First-principles data

compound; symmetry; system; theory; remark; substitution energy [eV]
ZrWC2; P3; Hf substituting for Zr (6-fold site), 1 in 9; r2SCAN meta-GGA; -; -0.14
MAX-phase Ta₂GaC; -; Ga-site Li, 1/8 substitution; HSE06 hybrid DFT; -; 1.18
tantalum platinum selenide (TaPt₂Se₆); P3̄m1; Ta-site vanadium, 1/4 substitution; r2SCAN meta-GGA; doubtful: it includes the strain energy of another functional's geometry; -0.51
In₂Al₂As₃Sb; P3m1; Sb-site Bi, 1/4 substitution; PET-OMAD-S (machine-learned potential); -; 0.52
SnSiGe₂; P4̄m2; Si-site Pb (site 1 of 2), 1/8 substitution; r²SCAN+SOC; doubtful: it includes the strain energy of another functional's geometry; 0.49
Zn2WO4; C2/c; Ag substituting for Zn, 1 in 8; PET-OMAD-S (machine-learned potential); -; 0.81
BaPdZn2; Cmcm; Pt substituting for Pd, 1 in 8; OFR2; doubtful: it includes the strain energy of another functional's geometry; -0.45
Fe₃Pd₁₃ intermetallic; Amm2; Pd-site Ag (site 3 of 7), 1/26 substitution; HSE06 hybrid DFT; doubtful: it includes the strain energy of another functional's geometry; 0.37
In₈SeS₇; Pm; S-site P (site 1 of 7), 1/14 substitution; DFT (PBEsol); doubtful: it relaxed to a cell whose proportions differ from the given one's by over 8%; 1.91
L12 CoPt₃; -; Co-site Cr, 1/8 substitution; DFT-LDA; doubtful: it includes the strain energy of another functional's geometry; -0.26
palladium bismuth selenide (Pd₄BiSe); C2/m; Pd-site Pt (next to 1 Bi, 7 Pd and 3 Se), 1/16 substitution; MACE-MPA-0 (machine-learned potential); -; 0.36
Pt2B; P63/mmc; Ti substituting for Pt, 1 in 16; MS0; -; -1.48